Within r²SCAN+D3(BJ), 1T-PdSe2 (No. 164) is found to have a unit cell volume (Z = 1) of 59.33 Å³.
RbLiHfSe3 (No. 11) was studied in r²SCAN+rVV10, where its unit cell volume equals 318.0 Å³ and its number of formula units Z equals 2.
Cu2W2O7 (No. 12) was studied in HSE06, where its unit cell volume (22 atoms) equals 296.8 Å³ and its volume per atom equals 13.49 Å³.
NiCo2O4 (No. 91) was studied in r²SCAN+U, where its unit cell volume equals 270.8 Å³, its number of atoms in the cell equals 28 and its volume per atom equals 9.670 Å³.
Y8IrGe3Te4 (No. 166) was studied in r²SCAN+rVV10, where its unit cell volume (hexagonal axes, Z = 3) equals 1303 Å³.
Within r²SCANh, HgZn15Ti16O48 (No. 146) is found to have a unit cell volume (hexagonal axes, 240 atoms) of 2465 Å³.
Within PET-OMat-S (machine-learned potential), AuSn2Sb3 (No. 9) is found to have a unit cell volume (24 atoms) of 845.4 Å³.
Sn (No. 63) was studied in r2SCAN (remark: doubtful: it relaxed to a cell whose proportions differ from the given one's by over 8%), where its unit cell volume (4 atoms) equals 113.5 Å³ and its volume per atom equals 28.38 Å³.